First-principles data

CaNb2O4 in Pbcm, (010) surface, ending in Ca over 4 O, from the bulk band edges by HSE => VBM depth below vacuum 1.96 eV
AuCs4Cl3 in Cmmm, orthorhombic by r2SCAN+rVV10 shifted to the HSE06 gap => index of refraction along a at a wavelength of 589 nm 1.78, refractive index along the b axis at 589 nm 1.78, refractive index for 589 nm light polarised parallel to the c-axis 1.79
Rh2Ti3 in P4/mmm, tetragonal by r²SCAN => volume per atom 15.1 Å³/atom
Al5Mn3N8(0001) in P3m1, trigonal by r²SCAN => surface energy per unit area 1.80 J/m^2